Ga2InAs3 (space group Cc), C replacing As (CAs), Wyckoff position 4a (0.36, 0.41, 0.11) by r²SCAN+rVV10 with HSE06 band edges => acceptor ionization energy (0/1-) 0.02 eV, trap depth E_c − E_t (0/1-) 0.99 eV
LiKCsH3 (space group P2_1/m) by DFT-r2SCAN => energy above the convex hull 55 meV per atom, energy of cohesion 1.98 eV per atom, density ρ 2.14 g/cm^3
Zn6YSr2 (space group P6/mmm) by DFT-r2SCAN => shear modulus G 18.7 GPa, elastic modulus 49.5 GPa, Poisson ratio (ν) 0.33, density ρ 5.27 g/cm^3, bulk modulus under hydrostatic loading 45.4 GPa, A_U 0.48
C20H20Cl2N2O4 (space group P-1) by r²SCAN+rVV10 => elastic constant C44 6.8 GPa, elastic constant C55 12.0 GPa, elastic constant C66 3.6 GPa, elastic constant C14 1.8 GPa, elastic constant C15 -1.3 GPa, elastic constant C16 3.0 GPa
amorphous La2O3, Ti replacing La (TiLa), mean across sites by DFT-HSE06 (remark: this method missed its lab check; a learned potential made the glass; only 1 of 6 sites gave a value) => vertical CTL (0 → -1) vs. VBM 4.61 eV, energy separation from the vertical 0 → -1 level up to the conduction band edge 0.09 eV
RuSc4Te (space group P2_1/m) by DFT-r2SCAN => Drude plasma energy ħΩ_p 1.63 eV, rms electron group velocity at E_F 1.74 ×10⁵ m/s, resistivity–mean free path product (ρλ) 34.8 ×10⁻¹⁶ Ω m², ω_p,min 1.38 eV, largest principal plasma frequency 1.87 eV, resistivity–mean free path product along the best axis 27.6 ×10⁻¹⁶ Ω m²
YRuBeB (space group Pna21), temperature: 300 by Boltzmann equation in r²SCAN => Tr(κ_L)/3 (r2SCAN, T = 300 K) 19.4 W/m-K, minimum principal component of κ_ph(300 K) from the BTE at the r²SCAN level 17.64 W/m-K, κ_L,max/κ_L,min at 300 K (r2SCAN, BTE) 1.16, mean relative spectral width of the phonon modes at 300 K from Boltzmann transport theory at the r²SCAN level 0.54 %, coherence fraction κ_C/(κ_P + κ_C) at 300 K from r2SCAN BTE calculations 0.66 %
Zn2Ba2GeSi (space group P4mm) by DFT-r2SCAN => Drude plasma energy ħΩ_p 2.39 eV, rms electron group velocity at E_F 7.18 ×10⁵ m/s, resistivity–mean free path product (ρλ) 64.1 ×10⁻¹⁶ Ω m², ω_p,min 0.63 eV, largest principal plasma frequency 2.90 eV, resistivity–mean free path product along the best axis 44.0 ×10⁻¹⁶ Ω m²
La2W3O12 (lanthanum(III) tungstate) (space group P-42_1m), gap: HSE06, wavelength: 589, thickness: 500 by an independent-particle absorption spectrum (r²SCAN, shifted to HSE06's gap) => computed optical absorption edge minus bandgap 0.20 eV, RI at 589 nm 1.82, 589 nm birefringence 0.024
Y2C3I (space group C2/m) by rev-vdW-DF2 => computed electronic band gap 0.00 eV
MoRe2PtC2 (space group P-6m2) by DFT-r2SCAN => enthalpy of formation -0.04 eV per atom
C2/m Zn2V2O7(110) on P-3m1 BaMg2Sb2(0001) by r²SCAN+rVV10 => W_sep 0.92 J/m², minimum interfacial distance 2.00 Å, interfacial dipole energy 1.30 eV
NiCaSi2 (space group R-3m) by DFT-r2SCAN => Ca 3d PDOS at E_F (states/eV/Ca atom) 0.28, Ni 3d PDOS at E_F (states/eV/Ni atom) 0.22, Si 3p PDOS at E_F (states/eV/Si atom) 0.24
tetragonal barium tungsten oxide by DFT-HSE06 => computed electronic band gap 6.35 eV
DyTlSe2 (space group R-3m), Zr replacing Dy (ZrDy) by r²SCAN+rVV10 with HSE06 band edges => number of unpaired spins in the +1 charge state (4f electrons not counted) 0.00, number of unpaired spins in the 0 charge state (4f electrons not counted) 1, number of unpaired spins in the -1 charge state (4f electrons not counted) 2
zinc-blende vanadium mononitride by DFT-r2SCAN => magnetization M 0.00 μB/atom